Computed values

At the HSE06 level, a film with its surfaces parallel to the (11$\bar{2}$0) planes of BeRb$_{4}$P$_{2}$ (about 9 Å thick (on the ordered crystal's own axes), with Sn for the outermost Be) shows an electron affinity χ of 2.33 eV. At the r2SCAN level, Mg9In2Sn (P4/mmm) shows a density of states at the Fermi level of 0.39 per eV per atom. According to r2SCAN, ZnIrTi (P$\bar{3}$m1) has a mean net atomic charge of Ti from Bader analysis of 1.52 e, a mean net atomic charge of Ir from Bader analysis of -1.68 e and a mean net atomic charge of Zn from Bader analysis of 0.16 e. According to r2SCAN+rVV10, TmN(100) deposited on GaSb(110) has a work of separation per unit area of 0.55 J/m^2, a shortest nearest-neighbour distance across the interface of 2.02 Å and an interface dipole barrier of -1.55 eV. According to HSE06, the TeSe$_{2}$(0001) surface (R$\bar{3}$m) (Se termination above Te, from the bulk band edges) has a surface ionization energy of 5.55 eV. According to HSE06, N$_{2}$O$_{4}$ (P2$_{1}$/c) has a calculated band gap E$_{g}$ of 4.21 eV. At the PBEsol level, GaN (P42/mnm) (at 4 GPa) shows a lowest optical-branch frequency at the BZ center (negative for an imaginary mode) of 69.71 cm-1, a mean κ$_{lat}$ (T = 300 K) of 145.1 W m-1 K-1, an in-plane (⊥ c) lattice thermal conductivity at 300 K of 130.8 W m-1 K-1, a lattice contribution to the c-axis thermal conductivity at 300 K of 173.8 W m-1 K-1 and a mean phonon thermal conductivity κ$_{ph}$ at 300 K, excluding phonon-isotope scattering of 157.1 W m-1 K-1. When GaN (P63mc) is measured, the thermal conductivity is 2 W/(cm K) (single crystal, 1e+18 carriers per cm³, in the basal plane, 298 K, n-type, laser flash). When GaN (P63mc) at ambient pressure is measured, the thermal conductivity is 200 W/(m K) (along c). When GaN (phase not stated) at ambient pressure is measured, the thermal conductivity is 230 W/(m K) (single crystal, 298 K, freestanding, 200 um thick, steady-state four-probe). At the rVV10 level, GeSb$_{2}$S$_{4}$ (R$\bar{3}$m) shows a lowest optical-branch frequency at the BZ center (negative for an imaginary mode) of -45.04 cm-1. At the r2SCAN level, a neutral Sn self-interstitial in SnSc$_{3}$N$_{2}$ (P6$_{3}$/mmc) (36-atom cell, from the pure elements) shows an E$_{form}$ of 6.00 eV. According to r2SCAN+U, Y$_{2}$CoS$_{2}$O$_{14}$Te$_{2}$ (P$\bar{1}$) has a ratio of bulk to shear moduli (K/G) of 1.42, a longitudinal elastic wave velocity (v$_{l}$) of 4.04 km/s, a transverse sound velocity of 2.44 km/s, a mean sound speed of 2.70 km/s, a Debye temperature (Θ$_{D}$) of 330 K and a lower limit of lattice thermal conductivity of 0.84 W m-1 K-1. At the r2SCAN+rVV10 level, SnMgNa$_{2}$ (P6$_{3}$/mmc) (remark: without spin-orbit coupling) shows a calculated band gap E$_{g}$ of 0.13 eV. According to r2SCAN, La2NiRh2Si3 (Amm2) has a shear modulus μ of 64.3 GPa, a Young's modulus of elasticity of 165 GPa, a Poisson's ratio (μ) of 0.28, a mass per unit volume of 7.04 g/cc, a bulk modulus (K) of 127 GPa and an A^U of 0.18. According to r2SCAN with spin–orbit coupling, hole carriers in Ag$_{2}$BaGeSe$_{4}$ (I222) (remark: The undoped crystal's own electrons and holes change the coefficient by 10 μV/K or more up to 10¹⁸ per cm³ at 600 K and up to 10¹⁹ at 900 K, and the second set's often at heavier doping and lower temperature too. Those values hang on the gap, and on giving electrons and holes the same relaxation time. r2SCAN usually makes a gap too narrow. HSE06 gives these bands a gap of 0.93 eV) has a thermoelectric power (TEP) at 900 K with doping of 1e+18 per cubic centimetre of 69 μV K⁻¹, a thermoelectric power (TEP) at 900 K with doping of 1e+19 per cubic centimetre of 270 μV K⁻¹ and a thermoelectric power (TEP) at 900 K with doping of 1e+20 per cubic centimetre of 146 μV K⁻¹. According to r2SCAN+rVV10, CaN2Br2 (C2/m) has a hole density-of-states effective mass of 13 m_0, an effective density of states for holes at T = 300 K of 1.2e+21 cm⁻³ and an energy offset between the first and second valence bands of 0.00 eV. According to r2SCAN, RhSr$_{4}$ (Cmce) has a ħω_p of 2.6 eV, a ⟨v_F²⟩^(1/2) of 0.41 ×10⁶ m/s, a total density of states at E$_{F}$ (spin up + spin down) of 0.68 per eV per atom, an Eliashberg coupling constant λ of 0.12, a transport e-ph coupling strength (λ$_{tr}$) of 0.12 and a λ$_{tr}$-weighted median phonon energy of 8.4 meV. At the HSE06 level, Ba6RhSe2I3 (C2/m) shows a maximum absolute site-projected moment within Rh spheres of 0.14 μ_B. According to r2SCAN, Yb$_{2}$O$_{2}$CN$_{2}$ (P$\bar{3}$m1) has an E$_{hull}$ of 0.0 meV/atom, a cohesive energy of the solid of 5.93 eV/atom, a mass per unit volume of 7.50 g/cc and a spin-orbit-corrected formation energy per atom of -2.119 eV/atom. According to r2SCAN, PbCs$_{2}$F$_{5}$ (Immm) has a bare intraband plasma frequency ħω_p of 1.52 eV, a lowest bare plasma energy over all polarisations of 0.06 eV, an energy of the lowest-lying plasmon of 1.71 eV, an interband absorption edge of 4.37 eV, an energy width of the transparent range above the plasmon of 2.66 eV and an α$_{s}$ (opaque sample) of 82 %. At the r2SCAN level, SnAu$_{2}$Gd$_{2}$ (P4/mbm) shows a shear modulus μ of 34.2 GPa, a Young's modulus of elasticity of 90.6 GPa, a Poisson's ratio (μ) of 0.33, a mass per unit volume of 11.4 g/cc, a bulk modulus (K) of 87.2 GPa and an A^U of 0.28. According to LDA, a neutral Ti-on-Ge antisite in TiPdGe (F-43m) (24-atom cell) has a calculated widest gap in the density of states around E$_{F}$ of 0.294 eV and a calculated energy separation between the highest filled and lowest empty states of 0.294 eV. According to PET-OMat-S (machine-learned potential), the GaZn$_{2}$Y(10$\bar{1}$0) surface (P6$_{3}$/mmc) (7.4 Å film) has a surface formation energy of 1.10 J/m^2. According to r2SCAN+rVV10, BiPd$_{4}$Sb$_{12}$ (Im$\bar{3}$) (remark: metallic, and in good metals electrons carry most of the heat) has a ratio of bulk to shear moduli (K/G) of 3.03, a longitudinal elastic wave velocity (v$_{l}$) of 3.84 km/s, a transverse sound velocity of 1.84 km/s, a mean sound speed of 2.06 km/s, a Debye temperature (Θ$_{D}$) of 210 K and a lower limit of lattice thermal conductivity of 0.49 W m-1 K-1. At the HSE06 level, Rh2Ni4AlGe5 (I4/mmm) shows a formation energy of -0.31 eV/atom. At the r2SCAN level, Pt$_{4}$TiZr$_{2}$Sb$_{4}$ (I$\bar{4}$2m) shows a shear modulus μ of 52.9 GPa, a Young's modulus of elasticity of 139 GPa, a Poisson's ratio (μ) of 0.32, a mass per unit volume of 10 g/cc, a bulk modulus (K) of 127 GPa and an A^U of 0.14. According to PBE0, the Ge-N pair (Ge$_{\mathrm{Y}}$–N$_{\mathrm{O}}$) in cubic Y$_{2}$O$_{3}$ (remark: Ge_Y–N_O(+5) may not be converged) has a transition level (+5/+4) above E$_{v}$ of 0.68 eV. At the r2SCAN level, MoSi2O6 (C2/c) (remark: doubtful: the cell isn't fully relaxed) shows a mean density of states in a window of roughly ±0.4 eV centred on E$_{F}$ of 0.084 states/eV per atom. At the r2SCAN level, Mo4Ga20Te (I4/m) shows an occupation n_5s per Te atom of 1.7, an occupied Te 5s band center relative to the Fermi level of -11.43 eV, an occupation n_5p per Te atom of 4.1 and an occupied Te 5p band center relative to the Fermi level of -3.17 eV. According to r2SCAN+U, Fe$_{4}$O$_{3}$F$_{5}$ (Pc) has a largest magnetic moment from the spin density integrated over an atomic sphere of 3.88 μ_B, an average spin splitting within 1 eV below the valence band maximum of 0.009 eV, a splitting between spin-up and spin-down bands averaged over the bottom 1 eV of empty states of 0.009 eV and an altermagnetic stabilisation energy, min E$_{other}$ − min E$_{AM}$ of 12 meV per magnetic atom. At the r2SCAN level, YScAs$_{2}$O$_{8}$ (I$\bar{4}$m2) (at 600 K) shows a cutoff frequency for 50% of the phonon heat transport in 100 nm grains of 89 cm-1 and a cutoff frequency for 90% of the phonon heat transport in 100 nm grains of 262 cm-1. According to HSE06 with spin–orbit coupling, SbS (P$\bar{3}$m1) has a ratio of electrical conductivity to relaxation time at 300 K without doping of 2.7 ×10¹⁸ per Ω m s, a ratio of electrical conductivity to relaxation time at 600 K without doping of 5.6 ×10¹⁸ per Ω m s and a ratio of electrical conductivity to relaxation time at 900 K without doping of 7.5 ×10¹⁸ per Ω m s. According to r2SCAN, Ga$_{2}$Fe$_{3}$ (R$\bar{3}$m) has an occupation n_3d per Fe atom of 6.8, an occupied Fe 3d band center relative to the Fermi level of -2.42 eV, an occupation n_4s per Ga atom of 1.3, an occupied Ga 4s band center relative to the Fermi level of -6.57 eV, an occupation n_4p per Ga atom of 2.3 and an occupied Ga 4p band center relative to the Fermi level of -3.33 eV. At the r2SCAN+U level, CoZnO$_{3}$ (P$\bar{1}$) shows an avg. spin mag. moment per Co (own + induced) of 1 μ_B.